Computed values

- Sc4IrPt2 in R-3m: r2SCAN bulk modulus B 126 GPa
- YMg2Ni in Cmcm: r2SCAN bulk modulus B 61 GPa
- MnP4O11 in P21/c: r2SCAN+U bulk modulus B 37 GPa
- Hf2Pt3 in I4/mmm: r2SCAN bulk modulus B 201 GPa
- Rh8Cu in I4/mmm: PBEsol bulk modulus B 276 GPa
- triclinic Ca2P2O7·2H2O: r2SCAN bulk modulus B 50 GPa
- Y3Pt4Ge4 in Immm: r2SCAN bulk modulus B 142 GPa
- Sc4Ir2Mg in R-3m: PET-OMAD-S (machine-learned potential) bulk modulus B 106 GPa
- La2Co3RuAs4 in P-4m2: r2SCAN bulk modulus B 133 GPa
- K2LiGdH6 in Fm-3m: r2SCAN bulk modulus B 21 GPa
- Cu3CoRh2O6 in P-3m1: r2SCAN+U bulk modulus B 182 GPa
- Ir3Zn4 in R-3m: r2SCAN bulk modulus B 181 GPa
- SrNb2O6 in C2/m: HSE06 bulk modulus B 97 GPa
- Y3AgIn5 in P-62m: r2SCAN bulk modulus B 68 GPa
- Cr2MoIr6Zn3 in Cmmm: PBEsol bulk modulus B 266 GPa
- Y3Ni7Al2 in R-3m: r2SCAN bulk modulus B 131 GPa
- Ba2Ag2SeTeF2 in P4mm: PET-MAD-S 1.6 (machine-learned potential) bulk modulus B 48 GPa
- Sr2GaN in Pnma: r2SCAN bulk modulus B 43 GPa
- Ag2MgInF7 in Imma: r2SCAN bulk modulus B 74 GPa
- AcBr3 in P63/m: r2SCAN+rVV10 bulk modulus B 30 GPa
- MgIrP in P21/c: r2SCAN bulk modulus B 119 GPa
- Fe2Co5Ni5 in C2/m: PET-OMat-S (machine-learned potential) bulk modulus B 181 GPa
- Zn3FeInO6 in R3m: r2SCAN+U bulk modulus B 164 GPa
- Sr2Pd7ZnP3 in I-4m2: r2SCAN bulk modulus B 120 GPa
- Sc3RhPd2Sn3 in P-62m: r2SCAN bulk modulus B 120 GPa
- V2MoAl in P42/mmc: PET-OMAD-S (machine-learned potential) bulk modulus B 177 GPa
- AuSn2Se in R-3m: r2SCAN+rVV10 bulk modulus B 68 GPa
- BaSrCaMgSi2O8 in P3m1: r2SCAN bulk modulus B 112 GPa
- HfZr4O in C2/c: r2SCAN bulk modulus B 124 GPa
- CsRb3Ag2As2 in Pm: r2SCAN+rVV10 bulk modulus B 22 GPa
- YPdAu4 in R3m: PET-MAD-S 1.6 (machine-learned potential) bulk modulus B 132 GPa
- K4NaNp3O12 in Im-3m: r2SCAN bulk modulus B 82 GPa